DFT results

## 3C-SiC, -3% uniaxial deformation along [001], cell otherwise fixed
PET-OMAD-S (machine-learned potential) results
E(ε) − E(0): 10.85 meV per atom
tension-positive uniaxial stress: -11.27 GPa